At the r2SCAN level, YTi₂Si₂ in I4/mmm shows an elastic modulus c11 of 164 GPa, an elastic modulus c12 of 83.7 GPa, an elastic modulus c13 of 66.5 GPa, an elastic modulus c33 of 257 GPa, an elastic modulus c44 of 80.3 GPa and an elastic modulus c66 of 79.9 GPa.

According to r2SCAN+rVV10, RbSb in P2₁2₁2₁ has an elastic modulus c11 of 29.9 GPa, an elastic modulus c12 of 9.0 GPa, an elastic modulus c13 of 9.8 GPa, an elastic modulus c22 of 20.8 GPa, an elastic modulus c23 of 10.5 GPa and an elastic modulus c33 of 25.7 GPa.